First-principles data

We ran vdW-DF-C09 on ordered Cs₀.₅K₁.₅S in P-4m2, #115 and found that its elastic tensor component C13 is 13.48 GPa, its elastic tensor component C33 is 35.79 GPa, its elastic tensor component C44 is 4.47 GPa, its Voigt-Reuss-Hill Poisson ratio ν_VRH is 0.351, its longitudinal wave velocity of the polycrystalline aggregate is 3.513 km/s and its polycrystalline transverse sound velocity is 1.681 km/s.
We ran DFT (PBEsol) on In₄Al₂PAs₅ in P3m1, #156 and found that its elastic tensor component C13 is 33.25 GPa, its elastic tensor component C33 is 126.4 GPa, its elastic tensor component C44 is 24.52 GPa, its Voigt-Reuss-Hill Poisson ratio ν_VRH is 0.291, its theoretical Vickers hardness (H_v, empirical model) is 4.564 GPa and its longitudinal wave velocity of the polycrystalline aggregate is 4.572 km/s.
We ran DFT (PBEsol) on Al₆NAs₅ in R3, #146 and found that its elastic tensor component C13 is 41.11 GPa, its elastic tensor component C33 is 166.9 GPa, its elastic tensor component C44 is 34.28 GPa, its Voigt-Reuss-Hill Poisson ratio ν_VRH is 0.279, its theoretical Vickers hardness (H_v, empirical model) is 6.404 GPa and its longitudinal wave velocity of the polycrystalline aggregate is 6.042 km/s.
When RuSn₂ in P4/mmm, #123 is calculated with r2SCAN meta-GGA, the elastic tensor component C13 is 54.43 GPa, the elastic tensor component C33 is 241.7 GPa, the elastic tensor component C44 is 42.25 GPa, the Voigt-Reuss-Hill Poisson ratio ν_VRH is 0.290, the longitudinal wave velocity of the polycrystalline aggregate is 4.459 km/s and the polycrystalline transverse sound velocity is 2.425 km/s.
When BaMgAg₂ in R-3m, #166 is calculated with HSE06 hybrid DFT, the elastic tensor component C13 is 15.91 GPa, the elastic tensor component C33 is 43.07 GPa, the elastic tensor component C44 is 11.96 GPa, the Voigt-Reuss-Hill Poisson ratio ν_VRH is 0.288, the longitudinal wave velocity of the polycrystalline aggregate is 3.104 km/s and the polycrystalline transverse sound velocity is 1.692 km/s.
We ran DFT (PBEsol) on MgBeCd₂Te₄ in P3m1, #156 and found that its elastic tensor component C13 is 28.95 GPa, its elastic tensor component C33 is 85.45 GPa, its elastic tensor component C44 is 12.27 GPa, its Voigt-Reuss-Hill Poisson ratio ν_VRH is 0.344, its longitudinal wave velocity of the polycrystalline aggregate is 3.468 km/s and its polycrystalline transverse sound velocity is 1.692 km/s.
We ran rVV10 on Mn₄Fe₃Ni in I4/mmm, #139 and found that its elastic tensor component C13 is 161.2 GPa, its elastic tensor component C33 is 257.0 GPa, its elastic tensor component C44 is 141.9 GPa, its maximum local spin moment is 2.431 Bohr magnetons, its spin-orbit-induced magnetic anisotropy energy (positive for an easy axis) is -0.004 meV atom⁻¹ and its K_u is -0.056 MJ/m³.
We ran r2SCAN meta-GGA on TlNO3 in R3m (remark: doubtful: it relaxed to a cell whose proportions differ from the given one's by over 8%) and found that its elastic tensor component C13 is 16.45 GPa, its elastic tensor component C33 is 15.29 GPa, its elastic tensor component C44 is 5.03 GPa, its Voigt-Reuss-Hill Poisson ratio ν_VRH is 0.355, its longitudinal wave velocity of the polycrystalline aggregate is 2.303 km/s and its polycrystalline transverse sound velocity is 1.093 km/s.
We ran rVV10 on MnIrCoAl in P4/nmm, #129 and found that its elastic tensor component C13 is 159.9 GPa, its elastic tensor component C33 is 271.6 GPa, its elastic tensor component C44 is 120.9 GPa, its maximum local spin moment is 3.034 Bohr magnetons, its spin-orbit-induced magnetic anisotropy energy (positive for an easy axis) is 0.187 meV atom⁻¹ and its K_u is 2.287 MJ/m³.
We ran r2SCAN meta-GGA on Co₂Pt₇ in P-31m, #162 and found that its elastic tensor component C13 is 166.7 GPa, its elastic tensor component C33 is 379.7 GPa, its elastic tensor component C44 is 75.66 GPa, its maximum local spin moment is 2.247 Bohr magnetons, its Voigt-Reuss-Hill Poisson ratio ν_VRH is 0.332 and its longitudinal wave velocity of the polycrystalline aggregate is 4.429 km/s.
We ran WC on CaAgSe₂ in P4/mmm, #123 and found that its elastic tensor component C13 is 20.95 GPa, its elastic tensor component C33 is 154.0 GPa, its elastic tensor component C44 is 6.57 GPa and its Voigt-Reuss-Hill Poisson ratio ν_VRH is 0.349.
When COS in R3m, #160 is calculated with r2SCAN+D3(BJ), the elastic tensor component C13 is 0.81 GPa, the elastic tensor component C33 is 31.12 GPa, the elastic tensor component C44 is 2.46 GPa and the Voigt-Reuss-Hill Poisson ratio ν_VRH is 0.258.
We ran DFT (PBEsol) on CaPd₂Sn in R-3m, #166 and found that its elastic tensor component C13 is 23.32 GPa, its elastic tensor component C33 is 32.67 GPa, its elastic tensor component C44 is 24.89 GPa, its Voigt-Reuss-Hill Poisson ratio ν_VRH is 0.247, its longitudinal wave velocity of the polycrystalline aggregate is 3.476 km/s and its polycrystalline transverse sound velocity is 2.015 km/s.
We ran HSE06 hybrid DFT on ordered IrIn₀.₅Al₀.₅ in P4/mmm, #123 and found that its elastic tensor component C13 is 175.8 GPa, its elastic tensor component C33 is 297.2 GPa, its elastic tensor component C44 is 104.5 GPa, its Voigt-Reuss-Hill Poisson ratio ν_VRH is 0.306, its longitudinal wave velocity of the polycrystalline aggregate is 4.935 km/s and its polycrystalline transverse sound velocity is 2.609 km/s.
When SrLiBi in P-6m2, #187 is calculated with r2SCAN meta-GGA, the elastic tensor component C13 is 7.00 GPa, the elastic tensor component C33 is 67.57 GPa, the elastic tensor component C44 is 13.85 GPa, the Voigt-Reuss-Hill Poisson ratio ν_VRH is 0.211, the longitudinal wave velocity of the polycrystalline aggregate is 3.283 km/s and the polycrystalline transverse sound velocity is 1.988 km/s.
When KGeSb in R3m is calculated with SG4, the elastic tensor component C13 is 13.33 GPa, the elastic tensor component C33 is 47.48 GPa, the elastic tensor component C44 is 15.77 GPa, the Voigt-Reuss-Hill Poisson ratio ν_VRH is 0.234, the longitudinal wave velocity of the polycrystalline aggregate is 3.586 km/s and the polycrystalline transverse sound velocity is 2.112 km/s.